According to MS-PBEl, ordered ZrNb0.5Ta0.5N2 [Pmm2, #25] has a DOS within ~0.2 eV of EF of 0.407 states/eV per atom.

At the r2SCAN meta-GGA level, BaAg2MnS4 [I222, #23] (under +2.25% shear between [001] and [100]) shows a DOS within ~0.2 eV of EF of 0.352 states/eV per atom, a spin polarisation in the vicinity of the Fermi level of 77.90 % and a maximum local spin moment of 3.268 μ_B.

At the HSE12s level, Hf4Fe3Ir [P4/mmm] shows a DOS within ~0.2 eV of EF of 0.670 states/eV per atom and a maximum local spin moment of 3.396 μ_B.

At the DFT-LDA level, HfPdNiAl [P6_3mc, #186] shows a DOS within ~0.2 eV of EF of 0.590 states/eV per atom and an E − E(P-3m1) of 13.25 meV/atom.

According to r2SCAN meta-GGA, Zr2PdAu3 [P4mm, #99] has a DOS within ~0.2 eV of EF of 0.382 states/eV per atom.

According to mBEEF, W4Nb3 [I4/mmm] has a DOS within ~0.2 eV of EF of 0.461 states/eV per atom.

According to vdW-DF-cx, Pt2Pb3Se2Te3 [R3m, #160] has a DOS within ~0.2 eV of EF of 0.406 states/eV per atom.

At the r2SCAN meta-GGA level, Rh3Cu (100) [I4/mmm, #139] (d_slab = 7.5 Å) shows a DOS within ~0.2 eV of EF of 1.706 states/eV per atom.

At the HSE06 hybrid DFT level, MgLaPd2Al [I-4m2] shows a DOS within ~0.2 eV of EF of 0.480 states/eV per atom.

At the r2SCAN meta-GGA level, FeCo8 [I4/mmm, #139] (-2% [110] uniaxial strain) shows a DOS within ~0.2 eV of EF of 0.679 states/eV per atom, a spin polarisation in the vicinity of the Fermi level of -63.00 % and a maximum local spin moment of 2.862 μ_B.

According to DFT (PBEsol), the (100) surface of U2W [I4/mmm] (8.5 Å film) has a DOS within ~0.2 eV of EF of 2.350 states/eV per atom.

At the SOGGA level, ordered HfSe1.5Te0.5 [P3m1, #156] (-2.25% [1-100] uniaxial strain) shows a DOS within ~0.2 eV of EF of 0.195 states/eV per atom.

At the HISS level, Sc2HgIn [Fm-3m, #225] shows a DOS within ~0.2 eV of EF of 0.522 states/eV per atom and a Fermi velocity averaged over the Fermi surface of 5.164 10⁵ m/s.

At the DFT (PBEsol) level, Sr3Ni2O5 [Cmmm, #65] shows a DOS within ~0.2 eV of EF of 0.584 states/eV per atom, a spin polarisation in the vicinity of the Fermi level of -54.49 % and a maximum local spin moment of 0.294 μ_B.

At the WC level, B2 LaCd shows a DOS within ~0.2 eV of EF of 1.211 states/eV per atom and a Fermi velocity averaged over the Fermi surface of 3.496 10⁵ m/s.

According to r2SCAN meta-GGA, ordered CaPd2Si0.5Ge0.5As [Amm2, #38] has a DOS within ~0.2 eV of EF of 0.417 states/eV per atom.

At the HSE06 hybrid DFT level, Sc3AlO [P6_3/mmc, #194] shows a DOS within ~0.2 eV of EF of 0.719 states/eV per atom, a Voigt–Reuss–Hill shear modulus of 69.80 GPa, a polycrystalline Young's modulus (Hill) of 169.2 GPa, a second-order elastic constant C11 of 201.3 GPa, a second-order elastic constant C12 of 53.94 GPa and a second-order elastic constant C13 of 41.00 GPa.

According to r2SCAN meta-GGA, Ta5W3 [P4/mmm] (-2.4% uniaxial strain along [001], other dimensions held) has a DOS within ~0.2 eV of EF of 0.841 states/eV per atom, an energy relative to the unstrained structure of 10.63 meV/atom and a uniaxial stress (+ tensile, − compressive) of -8.527 GPa.

According to HSE06 hybrid DFT, a (110) film of Hf2ZnIn (about 8 Å thick) has a DOS within ~0.2 eV of EF of 0.764 states/eV per atom.

According to DFT (PBEsol), Ti2Ni4InGa [P4/mmm] has a DOS within ~0.2 eV of EF of 1.021 states/eV per atom, a Voigt–Reuss–Hill shear modulus of 51.15 GPa, a polycrystalline Young's modulus (Hill) of 139.2 GPa, a second-order elastic constant C11 of 250.7 GPa, a second-order elastic constant C12 of 108.7 GPa and a second-order elastic constant C13 of 147.4 GPa.

According to HSE12s, Sc3CoAl3Sn2 [P-62m] (on the lattice of Sc3CoAl3Ge2) has a DOS within ~0.2 eV of EF of 0.205 states/eV per atom.

According to DFT-LDA, Nb2NiPt [P2/m, #10] (under biaxial strain of +1.5% in the (001) plane, other dimensions fixed) has a DOS within ~0.2 eV of EF of 1.013 states/eV per atom.

At the OFR2 level, HfGaIr2 [Fm-3m, #225] (in the unit cell of HfMnIr2) shows a DOS within ~0.2 eV of EF of 1.009 states/eV per atom and a Fermi velocity averaged over the Fermi surface of 2.667 10⁵ m/s.

According to rVV10, SnTe2 [R-3m, #166] has a DOS within ~0.2 eV of EF of 0.825 states/eV per atom and a Fermi velocity averaged over the Fermi surface of 5.106 10⁵ m/s.